compound  space group  theory  remark  energy of mixing from LaSn2Sb and LaSi2Sb in the P4/mmm structure [meV/atom]
ordered LaSn0.5Si1.5Sb  Fmmm  HSE06  doubtful: the cell and its end members may not have kept one structure  31.96